Calculated properties

r2SCAN+rVV10 predicts that triclinic As1 Fe5 N4 (space group P1, #1) has a magnetic moment of 0.00 μB/atom.

GGA-PBEsol predicts that cubic La1 Pd4 Sn12 (space group Im-3, #204) has a magnetic moment of 0.00 μB/atom.

r²SCAN predicts that Mn4Pd5Ag (space group Pmmm) has a magnetic moment of 0.00 μB/atom.

r2SCAN+D4 predicts that hexagonal arsenic tritelluride (space group P63, #173) has a magnetic moment of 0.00 μB/atom.

HISS predicts that orthorhombic B4 Co4 Fe2 Ni1 Pt1 (space group Amm2, #38) has a magnetic moment of 1.05 μB/atom.

OFR2 gives monoclinic Pt1 S8 Sn2 V1 (space group P2/m, #10) a magnetic moment of 0.09 μB/atom.

r²SCAN gives orthorhombic Co3 Ir1 (space group Pnma, #62) a magnetic moment of 1.54 μB/atom.

r2SCAN+U gives orthorhombic Ca1 F6 Tl1 V1 (space group Imma, #74) a magnetic moment of 0.22 μB/atom.

r²SCAN gives orthorhombic Be4 Ca2 Pt5 (space group Fmmm, #69) a magnetic moment of 0.00 μB/atom.

r2SCANh predicts that Li2Mo4O4(OH)N3 (space group C2/m) has a magnetic moment of 0.00 μB/atom.

r2SCAN+rVV10 gives tetragonal calcium monofluoride (space group P4/nmm, #129) a magnetic moment of 0.00 μB/atom.

r2SCAN+rVV10 predicts that monoclinic Ag1 In1 Mg1 S3 (space group Cm, #8) has a magnetic moment of 0.00 μB/atom.

r2SCAN+D4 predicts that orthorhombic Ge1 La3 Te2 (space group Fddd, #70) has a magnetic moment of 0.00 μB/atom.

HSE predicts that HfTiSi4O12 (space group C2) has a magnetic moment of 0.00 μB/atom.

r²SCAN gives orthorhombic B6 Ru1 Y2 (space group Pbam, #55) a magnetic moment of 0.00 μB/atom.

r²SCAN gives NiIr5Ga4 (space group P4/mmm) a magnetic moment of 0.17 μB/atom.